H8MnN4Na2 [P21/c], (10-1) facet, terminated by H over H (out of NaNH), NH2 (out of NaN3H3), H, NaN2H (out of NaN3H3), NaN (out of NaNH) and Mn
functional: r2SCAN
atom-projected moment m of the Mn atoms closest to the surface: 3.96 μB

GdO4Sr2 [Pbam], (010) facet, terminated by O over Sr
functional: r2SCAN
atom-projected moment m of the O atoms closest to the surface: 0.28 μB
atom-projected moment m of the Gd atoms closest to the surface: 6.69 μB

cobalt distannide (CoSn2) [I4/mcm], (110) facet, terminated by half a plane of Sn over Sn
functional: r2SCAN
atom-projected moment m of the Co atoms closest to the surface: 1.23 μB

BaF4MoO [Pbcm], (010) facet, terminated by 3 F over Ba
functional: r2SCAN+U
atom-projected moment m of the Mo atoms closest to the surface: 1.13 μB

AlCo3Ga2 [P4/mmm], (100) facet, terminated by half a plane of Ga2Al over 3 Co
functional: r2SCAN
atom-projected moment m of the Co atoms closest to the surface: 1.05 μB

FeCo3Al2 [P4/mmm], (100) surface, ending in half a plane of Co over FeAl2
functional: r2SCAN
atom-projected moment m of the Fe atoms closest to the surface: 3.11 μB

MnCo2 [Cmcm], (001) surface, ending in MnCo2 over MnCo2
functional: r2SCAN
atom-projected moment m of the Mn atoms closest to the surface: 3.76 μB
atom-projected moment m of the Co atoms closest to the surface: 1.98 μB

CrF6Nb [I4/mmm], (110) facet, terminated by half a plane of F over CrNbF4
functional: r2SCAN+U
atom-projected moment m of the Nb atoms closest to the surface: 0.43 μB
atom-projected moment m of the Cr atoms closest to the surface: 3.09 μB

Ba2O6SbYb [Fm-3m], (110) facet, terminated by 2 O over Ba2YbSbO2
functional: r2SCAN
atom-projected moment m of the Yb atoms closest to the surface: 0.83 μB

C5H5CoN5O3 [P-1], (001) surface, ending in H over HO
functional: r2SCAN+rVV10
atom-projected moment m of the Co atoms closest to the surface: 2.54 μB

K2Cu(CO3)2 [Fdd2], (100) surface, ending in O over KCO, O and Cu
functional: r2SCAN
atom-projected moment m of the Cu atoms closest to the surface: 0.57 μB

FeCo3 [P4/mmm], (102) surface, ending in FeCo3 over FeCo3
functional: r2SCAN
atom-projected moment m of the Co atoms closest to the surface: 1.98 μB
atom-projected moment m of the Fe atoms closest to the surface: 3.07 μB

C4H8Cl2NpO3 [C2/c], (11-1) surface, ending in Cl (out of HCl) over H, H (out of HCl) and H
functional: r2SCAN+rVV10
atom-projected moment m of the Np atoms closest to the surface: 0.79 μB

BiGeMnO5 [C2/c], (001) facet, terminated by half a plane of Mn over O
functional: r2SCAN+U
atom-projected moment m of the Mn atoms closest to the surface: 3.25 μB

CoInIrZr [F-43m], (100) facet, terminated by half a plane of CoIr over ZrIn
functional: r2SCAN
atom-projected moment m of the Co atoms closest to the surface: 1.61 μB

Ca2FeGaO5 [Pnma], (001) surface, ending in 2 O over O
functional: r2SCAN+U
atom-projected moment m of the Fe atoms closest to the surface: 3.67 μB

MnTe2S6 [C2/m], (10-1) surface, ending in half a plane of S over half a plane of Te, half a plane of S, half a plane of Mn, half a plane of S, half a plane of Te, half a plane of S and S
functional: r2SCAN+rVV10
atom-projected moment m of the Mn atoms closest to the surface: 2.89 μB

potassium tetrafluorocuprate(II) (K2CuF4) [Cmce], (100) facet, terminated by F over K
functional: r2SCAN
atom-projected moment m of the Cu atoms closest to the surface: 0.76 μB

ZrCoSn [P-62m], (10-10) surface, ending in half a plane of ZrCoSn over Sn
functional: r2SCAN
atom-projected moment m of the Co atoms closest to the surface: 0.17 μB

titanium (Ti) [Fmmm], (001) facet, terminated by Ti over Ti
functional: r2SCAN
atom-projected moment m of the Ti atoms closest to the surface: 1.09 μB

Ni3Yb [R-3m], (10-11) facet, terminated by half a plane of Yb over Ni
functional: r2SCAN
atom-projected moment m of the Yb atoms closest to the surface: 0.26 μB
atom-projected moment m of the Ni atoms closest to the surface: 0.53 μB

AuF6Sn [P-1], (212) facet, terminated by F over 2 F
functional: r2SCAN+rVV10
atom-projected moment m of the Au atoms closest to the surface: 0.00 μB

B4Gd2O9 [P-1], (100) facet, terminated by half a plane of B over O
functional: r2SCAN
atom-projected moment m of the Gd atoms closest to the surface: 6.84 μB

C3Cr2Lu2 [C2/m], (001) facet, terminated by Lu over C
functional: r2SCAN
atom-projected moment m of the Cr atoms closest to the surface: 0.41 μB

Nb3S6Ti [P6322], (10-10) facet, terminated by half a plane of Nb2S4 over TiNb2S4
functional: r2SCAN
atom-projected moment m of the Ti atoms closest to the surface: 0.26 μB

copper(II) tungstate (CuWO4) [P-1], (100) facet, terminated by O over O, CuW, O, O and O
functional: r2SCAN
atom-projected moment m of the Cu atoms closest to the surface: 0.68 μB

plutonium(III) oxyfluoride (PuOF) [P4/nmm], (101) facet, terminated by OF over Pu
functional: r2SCAN
atom-projected moment m of the Pu atoms closest to the surface: 4.36 μB

Heusler Co2MnSn, (111) facet, terminated by half a plane of Mn over Co
functional: r2SCAN
atom-projected moment m of the Mn atoms closest to the surface: 3.83 μB
atom-projected moment m of the Co atoms closest to the surface: 1.52 μB

CrGeO6Sb [P42nm], (110) facet, terminated by 3 O over Cr2Ge2Sb2O6
functional: r2SCAN+U
atom-projected moment m of the Cr atoms closest to the surface: 2.33 μB

Co7Mo6 [R-3m], (10-11) facet, terminated by Mo over Co
functional: r2SCAN
atom-projected moment m of the Co atoms closest to the surface: 1.98 μB

C2H20CuLi2N6O22P6 [P-1], (001) facet, terminated by H (out of LiH) over HN (out of HNO), H (out of CH), N, C (out of CH), O (out of HNO), H, Li (out of LiH) and HN
functional: r2SCAN+rVV10
atom-projected moment m of the Cu atoms closest to the surface: 0.76 μB

Cr2Ge2Th [I4/mmm], (101) facet, terminated by half a plane of Th over Cr
functional: r2SCAN
atom-projected moment m of the Cr atoms closest to the surface: 3.34 μB